Q: What does HSE06 with r2SCAN's spin-orbit shift give for a WSeS/SnS2 heterobilayer?
A: The calculated energy gap of SnS2 is 2.457 eV and the calculated energy gap of WSeS is 1.904 eV.